titanium gold nitride (Ti2Au2N) (space group P-3m1, trigonal), (0001) slab by r2SCAN => workfunction 4.2 eV
tungsten vanadium selenide (WV3Se8) (space group Cm, monoclinic), atomically thin sheet, thickness 1 layer by r²SCAN+rVV10 => workfunction 5.7 eV